| Crystal | Space group | Case | Theory | Remark | Result | expt. |
|---|---|---|---|---|---|---|
| Nb5VSn2 | P-4m2 | - | r2SCAN meta-GGA | - | field gradient Vzz (V) -1.50 ×10²¹ V/m²; field gradient's asymmetry (V) 0.00; quadrupole coupling size (V) 1.89 MHz; highest NQR line (V) 0.405 MHz; field gradient Vzz (Sn) -2.18 ×10²¹ V/m²; field gradient's asymmetry (Sn) 0.31 | - |
| FeIr–a-Al₂O₃ interface | - | - | r2SCAN meta-GGA | a learned potential made the glass | work function of the parted electrode 4.66 eV; unrelaxed work of separation 1.67 J/m² | - |
| aluminum(110)/cesium auride (110) | - | - | r2SCAN+rVV10 | - | shortest distance across 2.49 Å; interface dipole 2.00 eV | - |
| Bi₃SbSeTe₅ | Pm | - | HSE06+D3 | - | calculated smallest direct gap 0.584 eV | - |
| Ag₂MoO₄ (silver(I) molybdate) | Fd-3m | - | r2SCAN+U+rVV10 | - | density 6.32 g/cm³; energy above competing phases -13 meV/atom | density = 6.18 g/cm³ |
| Mg5SeS4 | I4/mmm | holes | HSE06+SOC | - | Seebeck coefficient at 300 K (doping 1e+18 per cm³) 581 μV/K; Seebeck coefficient at 300 K (doping 1e+19 per cm³) 386 μV/K; Seebeck coefficient at 300 K (doping 1e+20 per cm³) 208 μV/K; Seebeck coefficient at 300 K (doping 1e+21 per cm³) 79 μV/K | - |
| Sr₂ZnO₂Br₂ | C2/m | ε_biax = +1% in the (100) plane, all other strains zero | DFT (PBEsol) | - | calculated smallest direct gap 3.678 eV | - |
| Tl₃Bi₃TiSe₈ | R-3m | - | r2SCAN+rVV10 | - | nearest neighbours (Ti–Se) 2.62 Å; nearest neighbours (Bi–Se) 2.92 Å; nearest neighbours (Tl–Se) 3.19 Å | - |
| ZnBr₂ (zinc dibromide) | I-42d | cadmium dopant on a zinc site, site fraction 1/10 | DFT (PBEsol) | - | substitution energy 0.2 eV | - |
| CaVO₃ | C2/c | - | r2SCAN+U shifted to the HSE06 gap | - | refractive index at long wavelengths 2.48; electronic permittivity 6.13; refractive index at 589 nm 2.76; birefringence at long wavelengths 0.249; birefringence at 589 nm 0.445; onset of direct absorption at 1 per μm 2.65 eV | - |
| GaAl4As5 | I-4 | - | HSE06 hybrid DFT | - | calculated least direct gap 2.54 eV; calculated band gap with spin-orbit coupling 1.98 eV; density 4.00 g/cm³; energy above competing phases 2 meV/atom | - |
| Ba₃SnCl₂ | - | (010) film, approximately 10 Å thick, indexed in the unit cell of the ordered structure | v2-sregTM | - | density of states within about 0.2 eV of the Fermi level 0.328 states/eV per atom | - |
| CsGaTe2 | I-42d | - | HSE06 hybrid DFT | - | calculated band gap 2.1 eV | - |
| GeVO₄ | I4₁md | - | r2SCAN+U and HSE06 | - | strongest infrared line 236 cm-1; strongest infrared line's intensity 3862 km/mol; total infrared intensity 9360 km/mol; highest polar longitudinal frequency 844 cm-1 | - |
| ScRhAs | Pnma | - | r2SCAN meta-GGA | - | unscreened plasma energy of free electrons 2.74 eV; least unscreened plasma energy over polarisations 1.88 eV; lowest plasmon 19.41 eV; sunlight absorbed by an opaque piece 52 %; daylight through a 10 nm film 25 %; width of hyperbolic range 0.00 eV | - |
| Ti₄Ta₅O | Immm | - | r2SCAN meta-GGA | - | density 11.41 g/cm³; energy above competing phases 77 meV/atom; cohesive energy 6.68 eV/atom; states at Fermi level 1.27 per eV per atom | - |
| YPd₂GaSi | P4/nmm | - | r2SCAN meta-GGA | - | electrons per atom (filled shells, Y 4d) 2.0; band centre from the Fermi level (filled shells, Y 4d) -2.44 eV; electrons per atom (filled shells, Pd 4d) 9.2; band centre from the Fermi level (filled shells, Pd 4d) -3.90 eV; electrons per atom (filled shells, Ga 4s) 1.1; band centre from the Fermi level (filled shells, Ga 4s) -6.69 eV | - |
| CoPt2Pd | P4/mmm | - | DFT (PBEsol) | - | density of states within about 0.2 eV of the Fermi level 1.079 states/eV per atom; mean Fermi velocity 3.811 10⁵ m/s; spin polarisation near the Fermi level -25.27 %; shear modulus (Hill average) 101.5 GPa; Young's modulus (Hill average) 267.9 GPa; elastic constant C11 437.9 GPa | - |
| TiCoSn | F-43m | - | B3LYP | - | net magnetic moment 0.3 μB per atom | saturation moment per atom = 0.119 μB (C1_b half-Heusler) |
| Zr(SeO4)2 | Pnma | - | r2SCAN meta-GGA | - | formation energy -1.4 eV per atom | - |
| MnPt₁₂In₃ | P4/mmm | - | r2SCAN+SOC | - | magnetic anisotropy constant -0.70 MJ/m³; magnetic anisotropy energy -1.1 meV per magnetic atom; spin magnetisation 0.20 T | - |
| HfNbC₂ | R-3m | - | r2SCAN meta-GGA | - | shear modulus 208 GPa; Young's modulus 500 GPa; Poisson ratio 0.20; density 10.4 g/cm³; hydrostatic bulk modulus 280 GPa; universal anisotropy index 0.08 | - |
| tetragonal zirconia(101)/Sb₂TeSe₂(0001) | - | - | r2SCAN+rVV10 | - | work of separation 0.32 J/m²; shortest distance across 3.25 Å | - |
| RhIrBi₆ | C2/m | - | r2SCAN+rVV10 | - | electrons per atom (filled shells, Rh 4d) 8.4; band centre from the Fermi level (filled shells, Rh 4d) -2.46 eV; electrons per atom (filled shells, Ir 5d) 8.2; band centre from the Fermi level (filled shells, Ir 5d) -2.59 eV; electrons per atom (filled shells, Bi 6s) 1.8; band centre from the Fermi level (filled shells, Bi 6s) -10.81 eV | - |